Computed values

Be5Sc (P6/mmm, hexagonal); r2SCAN meta-GGA; unit cell volume: 62.62 Å³; number of atoms in the cell: 6
ScInN2 (P4/mmm); r2SCAN meta-GGA; unit cell volume (4 atoms): 48.22 Å³; volume per atom: 12.06 Å³
NbPdGeSi (Pmn21, orthorhombic); PET-OMat-S (machine-learned potential); unit cell volume: 133.4 Å³; number of formula units Z: 2
NbWMo2Co12 (P-6m2); PET-OMat-S (machine-learned potential); unit cell volume: 185.9 Å³; number of atoms in the cell: 16
FePtPdNi (P2/m, monoclinic); DFT (PBE); unit cell volume: 54.76 Å³; number of atoms in the cell: 4; volume per atom: 13.69 Å³
HgScO2F (Pmmm, orthorhombic); HSE06 hybrid DFT; unit cell volume: 87.35 Å³; number of formula units Z: 1; volume per atom: 17.47 Å³
AgNO3 (R-3c, rhombohedral); DFT (PBEsol); unit cell volume (hexagonal axes, Z = 6): 381.2 Å³
cubic AlP; r2SCAN+rVV10; unit cell volume: 163.7 Å³; number of atoms in the cell: 8; volume per atom: 20.46 Å³